Simulation summary

We ran r2SCAN+rVV10 on Ga2GePo [I-42d] and found that its solar absorptance at zero transmittance is 56 %, its visible transmittance T_vis at a film thickness of 10 nm is 30 %, its hyperbolic bandwidth is 0.00 eV and its ⟨ε2^inter⟩ (800–2500 nm) is 4.1.
When PuAlSiH [P-6m2] is calculated with r²SCAN, the solar absorptance at zero transmittance is 52 %, the visible transmittance T_vis at a film thickness of 10 nm is 25 % and the ⟨ε2^inter⟩ (800–2500 nm) is 24.